OsGa3 [P42/mnm], at 600 K
functional: r²SCAN
3rd-order/2nd-order force ratio in percent for thermal displacements with classical statistics: 19
percentage contribution of four-phonon processes to the scattering of heat-carrying phonons: 9
tunnelling contribution as a percentage of thermal conductivity: 8